Computed values

Q: What does revTPSS give for KB3O5 (space group P21/c)?
A: The enthalpy of formation is -2.4 eV/atom.
Experimentally, K2B6O10 (phase not stated) has a formation enthalpy of -1107.4 kcal/mol (polycrystal, 298 K, solution calorimetry).

Task: estimate the r2SCAN meta-GGA result for tetragonal LiGeBO4(100) surface (space group I-4).
Answer: surface energy σ 1.7 J/m²

Task: estimate the HSE06 hybrid DFT result for the N 1s core level of rock-salt ScN (space group Fm-3m).
Answer: E_B measured from E_VBM 394.25 eV

Q: What does r2SCAN meta-GGA give for BaRh2Cu (space group R3m)?
A: The logarithmic volume derivative of the magnetic moment is 1.91 and the bulk modulus −V(∂P/∂V) is 73.2 GPa.

Task: estimate the optB86b-vdW result for orthorhombic PbS (lead sulfide) (space group Cmcm).
Answer: enthalpy of formation -0.6 eV/atom
In the lab, PbS (Fm-3m) shows a formation enthalpy of -100.4 kJ/mol (298 K).

Task: estimate the DFT (PBEsol) result for HfZr2C2 (space group R-3m).
Answer: density of states N(E) averaged over approximately E_F ± 0.2 eV 0.392 states/eV per atom, Voigt–Reuss–Hill shear modulus 88.55 GPa, isotropic Young's modulus in the Voigt–Reuss–Hill (VRH) scheme 222.7 GPa, C11 368.2 GPa, C12 82.45 GPa and C13 58.12 GPa

Q: What does DFT (PBEsol) give for orthorhombic TaNbPt (space group Fmmm)?
A: The Debye characteristic temperature from elastic data is 333.5 K.

Task: estimate the r2SCAN meta-GGA result for Sr2Pd4BiSb3 (space group P-4m2).
Answer: main component V_zz of the EFG tensor at Sr 1.29 ×10²¹ V/m², asymmetry parameter η of the Sr EFG tensor 0.18, Sr quadrupolar coupling constant C_Q (absolute value) 9.54 MHz, highest nuclear quadrupole resonance frequency of strontium 1.59 MHz, main component V_zz of the EFG tensor at Bi -54.2 ×10²¹ V/m² and asymmetry parameter η of the Bi EFG tensor 0.00

Task: estimate the r2SCAN+rVV10, against HSE06's band edges result for a K-for-Ba substitution in orthorhombic Ba2SiS4 (barium thiosilicate) (space group Pnma).
Answer: dopant acceptor level above the VBM 0.73 eV and min(E_T − E_V, E_C − E_T) for the deepest defect level 0.73 eV

Q: What does r2SCAN meta-GGA give for Sr4IrGa (space group C2/c)?
A: The orbital-resolved DOS at E_F for Sr 4d (eV⁻¹ per Sr atom) is 0.28, the orbital-resolved DOS at E_F for Ir 5d (eV⁻¹ per Ir atom) is 0.14, the orbital-resolved DOS at E_F for Ga 4s (eV⁻¹ per Ga atom) is 0.012 and the orbital-resolved DOS at E_F for Ga 4p (eV⁻¹ per Ga atom) is 0.42.

Task: estimate the r2SCAN meta-GGA result for a-Hf0.71Y0.19Si0.1Ox (remark: a learned potential made the glass).
Answer: static dielectric constant 18.174

Q: What does r2SCAN+rVV10 give for hexagonal Ba4MgRh2Cu (space group P-6m2)?
A: The enthalpy of formation is -0.2 eV/atom.

Q: What does vdW-DF2 give for tetragonal ordered GeS0.4Se0.6 (space group I4/mmm)?
A: The lowest optical phonon frequency at Γ (imaginary shown as negative) is -140.6 cm-1.

Q: What does PET-OMAD-S (machine-learned potential) give for orthorhombic Mg2LaPt (space group Cmcm) (remark: without LO-TO splitting)?
A: The top zone-centre optical mode is 261 cm-1.

Task: estimate the r2SCAN+rVV10 with HSE06 band edges result for a tetragonal AgInS2 (110)/tetragonal AlGaAs2 (112) [zincblende (110)] stack, fit 2 (remark: not checked against measurements).
Answer: hole barrier from AgInS2 into AlGaAs2 -0.73 eV and electron barrier from AlGaAs2 into AgInS2 -1.03 eV

Task: estimate the r2SCAN+rVV10 result for amorphous silicon-boron (61 at.% Si and 39 at.% B, 2.450 g/cc) (remark: a learned potential made the glass).
Answer: k_min(300 K) in the Cahill-Pohl model 1.3 W/(m K), glass-limit thermal conductivity from Cahill's formula for T ≫ Θ_D 1.8 W/(m K), longitudinal sound velocity 8.70 km/s and shear-wave velocity V_S 5.07 km/s

Task: estimate the r2SCAN meta-GGA result for orthorhombic TlNdO3 (space group Ibca) (remark: 4f moments left out).
Answer: net magnetic moment μ 0.0 μ_B/atom

Q: What does r2SCAN+rVV10 give for Ga2Bi2S5 (space group P-3m1) (on the lattice of Ga2Bi2Se5)?
A: The nearest-neighbor distance averaged over all atoms is 2.715 Å and the average distance from the S site to its first coordination shell is 2.788 Å.

Q: What does r2SCAN, from the optical spectrum give for Zr2Co21B6 (space group Fm-3m)?
A: The Drude plasma energy ħω_p is 2.76 eV.

Task: estimate the r2SCAN+U result for the (010) surface of MnFeSi2O6 (space group C2/c) (ending in half a plane of Fe over 2 O).
Answer: depth of empty surface states below the conduction band minimum 0.50 eV and isotropic part of the surface stress tensor (positive for tension) 1.4 N/m

Q: What does r2SCAN meta-GGA give for the Mössbauer hyperfine parameters of 99Ru in double perovskite LiLa2RuO6?
A: The Ru Mössbauer isomer shift with respect to ruthenium metal is 0.09 mm/s, the Ru quadrupole interaction eQV_zz is -0.06 mm/s and the main component V_zz of the EFG tensor at Ru is -0.78 ×10²¹ V/m².

Task: estimate the HSE06+SOC result for conduction electrons in cubic double perovskite strontium zinc tungstate.
Answer: thermopower S with 1e+18 carriers/cm³ at 900 K -831 uV/K, thermopower S with 1e+19 carriers/cm³ at 900 K -633 uV/K, thermopower S with 1e+20 carriers/cm³ at 900 K -434 uV/K and thermopower S with 1e+21 carriers/cm³ at 900 K -236 uV/K

Q: What does r2SCAN+U give for cubic Rb2KFeF6?
A: The average QTAIM atomic volume of Rb is 26.8 Å³, the average QTAIM atomic volume of K is 17.3 Å³, the average QTAIM atomic volume of Fe is 7.1 Å³ and the average QTAIM atomic volume of F is 16.1 Å³.

Task: estimate the SCAN result for PbTaNO2 (space group P4mm).
Answer: enthalpy of formation -1.8 eV/atom

Q: What does r2SCAN meta-GGA give for monoclinic K4Be3O5 (space group C2/c)?
A: The rigidity modulus is 27.5 GPa, the Young's modulus (Y) is 70.2 GPa, the Poisson's ratio ν is 0.28, the crystallographic density D_x is 2.49 g/cc, the bulk modulus −V(∂P/∂V) is 47.6 GPa and the universal anisotropy factor A_U is 2.3.

Q: What does r2SCAN meta-GGA give for orthorhombic Rh3PdGe2 (space group Pmc2_1)?
A: The orbital-resolved DOS at E_F for Rh 4d (eV⁻¹ per Rh atom) is 0.87, the orbital-resolved DOS at E_F for Pd 4d (eV⁻¹ per Pd atom) is 0.38, the orbital-resolved DOS at E_F for Ge 4s (eV⁻¹ per Ge atom) is 0.040 and the orbital-resolved DOS at E_F for Ge 4p (eV⁻¹ per Ge atom) is 0.22.

Task: estimate the G0W0@HSE06 result for SrMo6Se6 (space group P-3).
Answer: smallest direct quasiparticle gap from G0W0 on top of HSE06 0.42 eV and difference between the lowest direct and fundamental band gaps (E_dir − E_g) from G₀W₀ on top of HSE06 0.04 eV

Task: estimate the PET-MAD-S 1.6 (machine-learned potential) result for AlIn3S2Se4 (space group Cm).
Answer: lowest optical phonon frequency at Γ (imaginary shown as negative) 38.60 cm-1

Q: What does r2SCAN meta-GGA give for orthorhombic Sc6CrRu5 (space group Cmmm)?
A: The net magnetic moment μ is 0.0 μ_B/atom.

Task: estimate the HSE06+SOC result for holes in NaLa2TaO6 (space group P21/c).
Answer: highest power factor normalised by the relaxation time at 300 K 15 ×10¹⁰ W/(m K² s), highest power factor normalised by the relaxation time at 600 K 16 ×10¹⁰ W/(m K² s) and highest power factor normalised by the relaxation time at 900 K 16 ×10¹⁰ W/(m K² s)

Q: What does r2SCAN+rVV10 give for a-Al0.7La0.16Sr0.14Ox (remark: a learned potential made the glass)?
A: The dens. is 3.911 g/cc, the Young's modulus (Y) is 90.476 GPa, the average cation coordination is 5.048, the average nearest-neighbor bond length is 2.099 Å and the formation energy E_f is -3.337 eV/atom.

Q: What does r2SCAN meta-GGA give for tetragonal Pt5SnP(101) surface (space group P4/mmm) (terminated by half a layer of Pt over Pt and Pt)?
A: The workfunction is 4.9 eV.